DFT results

crystal	space group	system	measured	theory	result
rhombohedral GeAs2Te4	R-3m	-1.2% uniaxial strain along [1-100]	unstrained GeAs2Te4 (trigonal, R-3m): a = 4.083, c = 40.38 Å, density = 6.26 g/cm³ (X-ray density)	r²SCAN+rVV10	lattice constant c 40.49 Å; density 6.298 g/cm³; mean distance to the nearest neighbour 2.860 Å; shortest distance from Te to its first shell of neighbours 2.813 Å; longest distance from Te to its first shell of neighbours 2.995 Å; mean transverse strain 0.392 %
tetragonal La5YIn4	P4/mmm	-	-	r2SCAN	shear modulus 20.8 GPa; Young's modulus 54.2 GPa; Poisson ratio 0.30; density 6.38 g/cm³; hydrostatic bulk modulus 45.7 GPa; universal anisotropy index 3.1
triclinic C12H12Cl4N2Pd	P-1	-	-	r²SCAN+rVV10 shifted to the HSE06 gap	calculated onset above band gap 0.06 eV; onset of direct absorption at 10 per μm 2.63 eV; direct absorption at 589 nm 0.00 per μm; efficiency of an ideal solar cell 0.5 μm thick by direct absorption 14.0 %
Ba2CuAgSb2	P-6m2	1 + 1 superlattice	-	WC	formation energy -0.74 eV per atom
rhombohedral LiBaB9O15	R3c	-	-	r2SCAN	electron density of states mass 0.63 m_e; effective density of conduction states at 300 K 1.3e+19 per cm³; distance to the next conduction band 1.03 eV; hole mass 24 m_e; hole density of states mass 15 m_e; effective density of valence states at 300 K 1.5e+21 per cm³
tetragonal Hf2TaPd	P4/mmm	-	-	r2SCAN	reflectance (450 nm) 52 %; reflectance (550 nm) 63 %; reflectance (633 nm) 64 %; reflectance (650 nm) 65 %
rhombohedral MgZrN2	R-3m	-	-	r2SCAN	volume 11.4 Å³ per atom
orthorhombic La3PtSi3	Imm2	-	-	r2SCAN	elastic constant (C11) 122 GPa; elastic constant (C12) 52.0 GPa; elastic constant (C13) 53.3 GPa; elastic constant (C22) 119 GPa; elastic constant (C23) 46.3 GPa; elastic constant (C33) 133 GPa